Compound, Space group, Method, Result
CrAm₂TaO₆, C2/m, r²SCAN+U, Cr magnetic moment -2.28 Bohr magnetons; Am magnetic moment 6.12 Bohr magnetons; Ta magnetic moment 0.10 Bohr magnetons
BaAg₂TiS₄, I222, r2SCAN, vibrational free energy at 50 K 30 meV per atom; vibrational free energy at 100 K 24 meV per atom; vibrational free energy at 200 K -1 meV per atom; vibrational free energy at 298 K -36 meV per atom; vibrational free energy at 600 K -185 meV per atom; vibrational free energy at 1000 K -442 meV per atom